pyrochlore Sm2Ti2O7 | r2SCAN | cell volume V: 1071 Å³ | number of formula units Z: 8
SrTeO3 [#11] | PBEsol | cell volume V: 161.1 Å³ | number of atoms in the cell: 10 | volume per atom: 16.11 Å³
WMoN [#12] | r2SCAN | cell volume V (Z = 4): 144.0 Å³
Na2LaYTe4 [#10] | PBEsol | cell volume V: 256.7 Å³ | number of formula units Z: 1
chalcopyrite CuAlS2 [I-42d] | HSE06 | cell volume V (Z = 4): 298.3 Å³
Zr5In2B8 [#187] | PBEsol | cell volume V: 189.6 Å³ | number of atoms in the cell: 15
GaCrSbO6 [#102] | r²SCAN+U | cell volume V: 185.6 Å³ | number of atoms in the cell: 18 | volume per atom: 10.31 Å³
Ba2CaScTi2O9 [#164] | r2SCAN | cell volume V (15 atoms): 193.6 Å³
CdZnS2 [#115] | PBEsol | cell volume V: 87.33 Å³ | number of formula units Z: 1 | volume per atom: 21.83 Å³
La2Pd4P3 [#119] | r2SCAN | cell volume V (18 atoms): 340.4 Å³ | volume per atom: 18.91 Å³
CoPt2 [#139] | PBEsol | cell volume V: 81.95 Å³ | number of formula units Z: 2 | volume per atom: 13.66 Å³
In2PSb [#160] | r2SCAN | cell volume V (hexagonal axes, 24 atoms): 727.6 Å³ | volume per atom: 30.32 Å³